{"compound": "Ge4VW", "space_group": "P4/mmm", "method": "PBEsol+DMFT", "electronic heat capacity coefficient γ [mJ/(mol K²)]": 6.126}